Computed values

| Compound | Symmetry | Theory | Interband imaginary permittivity ε″ at 3 eV | Interband imaginary permittivity ε″ at 5 eV |
|---|---|---|---|---|
| titanium gold boride TiAuB | Cmcm | DFT-r2SCAN | 15 | 12 |